{"compound": "amorphous Zr0.8Al0.2O1.9/Ge", "method": "r2SCAN with hybrid band edges", "remark": "a learned potential made the glass; this method failed its lab check", "conduction-band offset ΔE_c (Zr0.8Al0.2O1.9 relative to Ge) [eV]": 2.214, "valence-band offset ΔE_v (hole barrier) [eV]": 2.964}
{"compound": "In2AsP(110) contacted by TiC", "method": "r2SCAN with HSE06 band edges", "remark": "this method failed a lab check: a barrier's change between two contacts on one III–V crystal; this method failed a lab check: a barrier's change between two nitrides or other such compounds on Si or Ge", "n-type Schottky barrier [eV]": -0.26, "p-type Schottky barrier [eV]": 1.01}
{"compound": "film of hexagonal AuSn(0001) on cubic C(111)", "method": "r2SCAN+rVV10 with HSE06 band edges", "remark": "this method failed a lab check: a barrier's change between two metals on one substrate", "n-type Schottky barrier [eV]": 4.08, "p-type Schottky barrier [eV]": 1.22}
{"compound": "film of hexagonal Ti2AlC(0001) on orthorhombic Sb2S3(100)", "method": "r2SCAN+rVV10 with HSE06 band edges", "remark": "this method failed a lab check: a barrier's change between two metals on one substrate", "n-type Schottky barrier [eV]": 0.668, "p-type Schottky barrier [eV]": 1.12}
{"compound": "VB2 on c-BN(001)", "method": "r2SCAN with HSE06 band edges", "remark": "this method failed its lab check", "n-type Schottky barrier [eV]": 2.88, "p-type Schottky barrier [eV]": 2.91}
{"compound": "TiTe2/monolayer MoSe2 junction", "method": "r2SCAN+rVV10 with HSE06 band edges", "remark": "this method failed a lab check: a barrier's change between two contacts, against spectra", "n-type Schottky barrier [eV]": 1.14, "p-type Schottky barrier [eV]": 0.663}
{"compound": "Fm-3m Cu(111) on R-3 MnTiO3(0001)", "method": "r2SCAN+rVV10 with HSE06 band edges", "remark": "this method failed a lab check: a barrier's change between two metals on one substrate", "n-type Schottky barrier [eV]": 1.22, "p-type Schottky barrier [eV]": 2.14}
{"compound": "Si(001) contacted by IrO2", "method": "r2SCAN with HSE06 band edges", "remark": "this method failed a lab check: a barrier's change between two nitrides or other such compounds on Si or Ge", "n-type Schottky barrier [eV]": 0.584, "p-type Schottky barrier [eV]": 0.535}